DFT results

AgCr4Se8Sn [No. 216] by DFT (r2SCAN) → magnetic moment 0.85 μB/atom
NbPSe [No. 71] by DFT (r2SCAN) → magnetic moment 0.00 μB/atom
Mg4O5V [No. 87] by r²SCAN+U → magnetic moment 0.00 μB/atom
K2S6UY2 [No. 12] by r²SCAN+rVV10 → magnetic moment 0.00 μB/atom
BaCa4Zn [No. 123] by DFT (r2SCAN) → magnetic moment 0.01 μB/atom
AsPdSb [No. 198] by DFT (r2SCAN) → magnetic moment 0.00 μB/atom
Ge3Si [No. 156] by hybrid DFT (HSE06) → magnetic moment 0.00 μB/atom
Cu2GaMn [No. 225], initial space group I4/mmm by DFT-LDA → magnetic moment 0.84 μB/atom
Co4GaSc5 [No. 123] by DFT (r2SCAN) → magnetic moment 0.00 μB/atom
cryolite-type sodium hexafluoromanganate(III) by r²SCAN+U → magnetic moment 0.40 μB/atom
Mn2Pt5Ge [Pbam] by DFT (r2SCAN) → magnetic moment 0.00 μB/atom
CCrN4Ti4 [No. 107] by hybrid DFT (HSE06) → magnetic moment 0.26 μB/atom
AgF11NiSbXe [No. 15] by DFT (r2SCAN) → magnetic moment 0.00 μB/atom
InO5SiTb [No. 14] by DFT (r2SCAN) (remark: 4f moments left out) → magnetic moment 0.00 μB/atom
TlGdTe2 [R-3m] by r²SCAN+rVV10 → magnetic moment 0.00 μB/atom
AlCaNbO5 [No. 9] by DFT (r2SCAN) → magnetic moment 0.00 μB/atom
Al2B2Co5Ga [No. 127] by DFT (r2SCAN) → magnetic moment 0.00 μB/atom
MoNi4Ti5 [No. 123] by DFT (r2SCAN) → magnetic moment 0.00 μB/atom
CeIr2 [Fd-3m] by DFT (r2SCAN) → magnetic moment 0.13 μB/atom
BIn [No. 2] by DFT (r2SCAN) → magnetic moment 0.00 μB/atom
manganese ferrite (MnFe2O4) [No. 74] by r²SCAN+U → magnetic moment 0.71 μB/atom [measured: MnFe2O4 (spinel, Fd-3m): saturation moment per atom = 0.714 μB (0 K)]
manganese hexafluorozirconate (MnZrF6) [No. 148] by r²SCAN+U → magnetic moment 0.00 μB/atom
CuV2(PO4)3 [R-3c] by r²SCAN+U → magnetic moment 0.00 μB/atom
AsMnPd5 [No. 123] by DFT (r2SCAN) → magnetic moment 0.66 μB/atom